DFT-r2SCAN run on ReBe2 [P63/mmc], (10-10) surface, ending in half a plane of Be over 2 Be and Re2Be finished: outer atoms move out from slab middle (Be) = -0.12 Å
r²SCAN+rVV10 run on C2H8Cl2CuN4 [C2/c], (100) surface, ending in H over H, C, H, H and H finished: outer atoms move out from slab middle (H) = 0.06 Å
DFT-r2SCAN run on HoOF [R-3m] (remark: 4f levels left out) finished: energy above hull = 0.0 meV/atom, density = 8.66 g/cm³; vs expt.: HoOF (phase not stated): density 8.4 g/cm³
HSEsol run on ceria (CeO2) [Fm-3m] finished: lattice constant a = 5.357 Å; vs expt.: a = 5.41 Å (fluorite, X-ray diffraction)
optB88-vdW run on Cs2VOF5 [I4mm] (remark: doubtful: it includes the strain energy of another functional's geometry) finished: formation energy = -3.05 eV/atom
r²SCAN+rVV10 run on ZnIn2Te2Se2 [C2], at 600 K finished: median free path (heat carriers) = 31 nm, median speed (heat carriers) = 1.6 km/s, median lifetime (heat carriers) = 17 ps
G0W0+BSE run on HfSiO₄ [No. 186] finished: binding energy of the lowest direct exciton = 1.298 eV, refractive index at 589 nm with excitons = 1.559
PBE+D3 run on calcite-type GaBO3 [R-3c] finished: calculated band gap = 3.98 eV